DFT results

GaNi<sub>2</sub>Sc<sub>2</sub> (Immm); r2SCAN; energy above hull 0.0 meV/atom; cohesive energy 4.66 eV/atom; states at Fermi level 0.57 per eV per atom; unenhanced Sommerfeld coefficient 6.75 mJ/(mol K²); density 5.84 g/cm³
Pt<sub>2</sub>Mg<sub>4</sub>LaBa (Amm2); r2SCAN; energy above hull 28 meV/atom; cohesive energy 3.68 eV/atom; states at Fermi level 0.57 per eV per atom; unenhanced Sommerfeld coefficient 10.80 mJ/(mol K²); density 6.40 g/cm³; formation energy with spin-orbit coupling -0.640 eV/atom